DFT results

| formula | space group | system | functional | result |
|---|---|---|---|---|
| CrSbPoO6 | #163 | - | r2SCAN+U | field gradient Vzz (Cr) 0.47 ×10²¹ V/m²; field gradient's asymmetry (Cr) 0.00; quadrupole coupling size (Cr) 1.71 MHz; highest NQR line (Cr) 0.856 MHz; field gradient Vzz (Sb) 4.07 ×10²¹ V/m²; field gradient's asymmetry (Sb) 0.01 |
| cuprite red copper oxide | - | Cu-site Zn | DD-RSH-CAM | transition level above valence band (+1/0) 1.43 eV; transition level below conduction band (+1/0) 0.93 eV |
| BeGaAlSe4 | I-4 | - | r2SCAN | field gradient Vzz (Se) -21.0 ×10²¹ V/m²; field gradient's asymmetry (Se) 0.61 |
| V2O3 | P1 | - | r2SCAN+U | elastic constant (C11) 289 GPa; elastic constant (C12) 145 GPa; elastic constant (C13) 99.2 GPa; elastic constant (C22) 365 GPa; elastic constant (C23) 141 GPa; elastic constant (C33) 175 GPa |